{"compound": "V3Mg2O8", "space_group": "C2/m", "method": "DFT-HSE06", "remark": "other calculations of this phase find no net moment", "total spin moment per formula unit [μB]": 1.00}
{"compound": "Pt2Ni3Ru", "space_group": "Amm2", "method": "DFT-r2SCAN", "remark": "another spin order may be lower", "total spin moment [μB per formula unit]": 4.29}
{"compound": "TaTi7Ni8O24", "space_group": "R3", "method": "DFT-r2SCAN", "remark": "the magnetic order is undecided", "total spin moment [μB per formula unit]": 15.00}
{"compound": "Ni6CoFeB4", "space_group": "Amm2", "method": "DFT-r2SCAN", "remark": "another spin order may be lower", "magnetic moment per formula unit [μB]": 4.64}
{"compound": "Zr2CSb", "space_group": "P63/mmc", "method": "DFT-PBEsol", "total spin moment [μB/formula unit]": 0.00}
{"compound": "MnRb3O4", "space_group": "I-42m", "method": "PBEsol+U", "remark": "other calculations of this phase find no net moment", "net moment per formula unit [μB]": 2.0}
{"compound": "α-GaCuO2", "method": "DFT-HSE06", "total spin moment [μB/formula unit]": 0.00}
{"compound": "K2Pd2NpSe4", "space_group": "C2/m", "method": "r2SCAN+rVV10", "net magnetic moment [μB/formula unit]": 2.86}
{"compound": "GaFeNiZnO5", "space_group": "P3m1", "method": "r2SCAN+U", "magnetic moment [μB per formula unit]": 0.00}
{"compound": "LaTiSbO6", "space_group": "P-1", "method": "HSEsol", "total magnetic moment per formula unit [μ_B]": 0.00}
{"compound": "Pt2CoFe", "space_group": "Cm", "method": "DFT-PBEsol", "remark": "another spin order may be lower", "magnetic moment per formula unit [μB]": 5.43}
{"compound": "Fe5PtCoNi3", "space_group": "P4mm", "method": "DFT-PBEsol", "remark": "another spin order may be lower", "net moment [μB/formula unit]": 16.88}
{"compound": "Cu5AgCl12", "space_group": "P-1", "method": "r2SCAN+rVV10", "net magnetic moment [μB/formula unit]": 0.00}
{"compound": "FeB", "space_group": "Cmcm", "method": "r2SCAN+rVV10", "magnetic moment [μB/formula unit]": 1.91}
{"compound": "USbTe", "space_group": "P4/nmm", "method": "DFT (LDA)", "total magnetic moment per formula unit [μB]": 2.43}
{"compound": "Ca2SbCl", "space_group": "R-3m", "method": "r2SCAN+rVV10", "net moment per formula unit [μB]": 0.00}
{"compound": "Sc5Bi4Te", "space_group": "I4/m", "method": "DFT-r2SCAN", "total magnetic moment per formula unit [μ_B]": 0.00}
{"compound": "BiTl2IBr4", "space_group": "Pnma", "method": "r2SCAN+rVV10", "magnetic moment [μB per formula unit]": 0.00}
{"compound": "Co5WTi5Ta", "space_group": "Imm2", "method": "DFT-PBEsol", "remark": "another spin order may be lower", "net moment [μB/formula unit]": 2.35}
{"compound": "VNa3O4", "space_group": "P-43n", "method": "DFT-r2SCAN", "total spin moment [μB/formula unit]": 0.00}
{"compound": "AlBeF5", "space_group": "P4/n", "method": "DFT-r2SCAN", "magnetic moment [μB per formula unit]": 0.00}
{"compound": "ZrYN2", "space_group": "R-3m", "method": "DFT-r2SCAN", "magnetic moment [μB per formula unit]": 0.00}
{"compound": "FePd8Al2", "space_group": "Immm", "method": "DFT-r2SCAN", "magnetic moment per formula unit [μB]": 0.00}
{"compound": "Cs3GeTe3", "space_group": "C2/c", "method": "DFT-r2SCAN", "magnetic moment [μB/formula unit]": 0.00}
{"compound": "AlFeCo7Ta3", "space_group": "P3m1", "method": "DFT-PBEsol", "remark": "another spin order may be lower", "magnetic moment [μB/formula unit]": 2.67}
{"compound": "Au2Ti", "space_group": "I4/mmm", "method": "r2SCAN+rVV10", "remark": "other calculations of this phase find no net moment", "magnetic moment [μB per formula unit]": 0.52}
{"compound": "Fe2As", "space_group": "P4/nmm", "method": "DFT-HSE06", "magnetic moment per formula unit [μB]": 6.71}
{"compound": "Sr5Ba4", "space_group": "P63/mcm", "method": "DFT-r2SCAN", "magnetic moment [μB per formula unit]": 0.14}
{"compound": "Sc2W2C3", "space_group": "C2/m", "method": "DFT-r2SCAN", "magnetic moment per formula unit [μB]": 0.00}
{"compound": "Mo2CaO4", "space_group": "I41/amd", "method": "LAK", "total magnetic moment [μB per formula unit]": 0.00}
{"compound": "NpNaRb2Cl6", "space_group": "P21/c", "method": "r2SCAN+rVV10", "total magnetic moment per formula unit [μB]": 4.0}
{"compound": "La5Cu6", "space_group": "Cmmm", "method": "DFT-r2SCAN", "magnetic moment per formula unit [μB]": 1.04}